klockmannite CuSe (P63/mmc, No. 194) | DFT (LDA) | volume of the unit cell 224.6 Å³ | number of formula units Z 6 | volume per atom 18.72 Å³